Simulation summary

Al₇BN₈ (Cm), beryllium-for-boron substitution (BeB) by r2SCAN with HSE06 band edges (remark: further charges may be stable) => PL FWHM (300 K, electron capture, initial charge 0) 0.68 eV